Calculations on Al2 Ba3 O9 W1 [No. 164] with PET-OMat-S+D3(BJ) (machine-learned potential) yield a unit cell volume (Z = 1) of 189.3 Å³.

Calculations on ZrV2O7 [Pa-3] with r²SCAN yield a unit cell volume of 708.4 Å³, a number of formula units Z of 4 and a volume per atom of 17.71 Å³.

With PBEsol, we obtain for CsCl-type ZnRh a unit cell volume of 26.34 Å³ and a number of formula units Z of 1.

With PBEsol, we obtain for C1 Se1 Ti4 [No. 22] a unit cell volume of 389.8 Å³ and a number of atoms in the cell of 24.

Calculations on LiAg2Sn [P4/mmm] with PBEsol yield a unit cell volume (4 atoms) of 70.31 Å³.

Calculations on SnCN2 [P63/mmc] with PBEsol yield a unit cell volume (Z = 2) of 128.9 Å³ and a volume per atom of 16.11 Å³.

With PBEsol+D3(BJ), we obtain for Al1 Cu1 Hg2 S2 Se2 [No. 42] a unit cell volume (Z = 4) of 728.3 Å³.

Calculations on Co6 Ru1 W1 [No. 187] with PBE yield a unit cell volume (8 atoms) of 91.64 Å³.